Computed values

- GdFeO3-type lanthanum titanium trioxide, double counting: following, kelvin: 600: r2SCAN+DMFT at 600 K, paramagnetic maximum single-axis long-lived local moment of the paramagnetic phase from DMFT 0.89 μB